Calculated properties

- Zn2SnS4 [I-42m]: r²SCAN rms atomic displacement of zinc per Cartesian direction at 0 K 0.049 Å, rms atomic displacement of tin per Cartesian direction at 0 K 0.039 Å, rms atomic displacement of sulfur per Cartesian direction at 0 K 0.052 Å
- cubic Ca3PI3 [I4_132]: r2SCAN+rVV10 rms atomic displacement of calcium per Cartesian direction at 0 K 0.054 Å, rms atomic displacement of phosphorus per Cartesian direction at 0 K 0.053 Å, rms atomic displacement of iodine per Cartesian direction at 0 K 0.045 Å
- Ni2TiAl [Fm-3m]: r²SCAN rms atomic displacement of nickel per Cartesian direction at 0 K 0.048 Å, rms atomic displacement of titanium per Cartesian direction at 0 K 0.041 Å, rms atomic displacement of aluminum per Cartesian direction at 0 K 0.048 Å
- orthorhombic CrGaSe3 [Cmc2_1]: r2SCAN+rVV10 rms atomic displacement of gallium per Cartesian direction at 0 K 0.044 Å, rms atomic displacement of chromium per Cartesian direction at 0 K 0.043 Å, rms atomic displacement of selenium per Cartesian direction at 0 K 0.042 Å
- La6MoO12 [R-3]: r²SCAN rms atomic displacement of lanthanum per Cartesian direction at 0 K 0.033 Å, rms atomic displacement of molybdenum per Cartesian direction at 0 K 0.032 Å, rms atomic displacement of oxygen per Cartesian direction at 0 K 0.060 Å
- rhombohedral LaOF [R-3m]: r²SCAN rms atomic displacement of lanthanum per Cartesian direction at 0 K 0.032 Å, rms atomic displacement of oxygen per Cartesian direction at 0 K 0.057 Å, rms atomic displacement of fluorine per Cartesian direction at 0 K 0.062 Å
- monoclinic MoEuO4F [P2_1/c]: r²SCAN rms atomic displacement of europium per Cartesian direction at 0 K 0.033 Å, rms atomic displacement of molybdenum per Cartesian direction at 0 K 0.035 Å, rms atomic displacement of oxygen per Cartesian direction at 0 K 0.063 Å, rms atomic displacement of fluorine per Cartesian direction at 0 K 0.065 Å
- hexagonal Sr5As3O12F [P6_3/m]: r²SCAN rms atomic displacement of strontium per Cartesian direction at 0 K 0.042 Å, rms atomic displacement of arsenic per Cartesian direction at 0 K 0.036 Å, rms atomic displacement of oxygen per Cartesian direction at 0 K 0.065 Å, rms atomic displacement of fluorine per Cartesian direction at 0 K 0.074 Å
- Mn2GeSe4 [I-42m]: r2SCAN+rVV10 rms atomic displacement of manganese per Cartesian direction at 0 K 0.052 Å, rms atomic displacement of germanium per Cartesian direction at 0 K 0.044 Å, rms atomic displacement of selenium per Cartesian direction at 0 K 0.048 Å